Simulation summary

r²SCAN gives In2TeSe2 in R-3m, rhombohedral a unit-cell volume (hexagonal axes, 15 atoms) of 424.1 Å³ and a volume per atom of 28.27 Å³.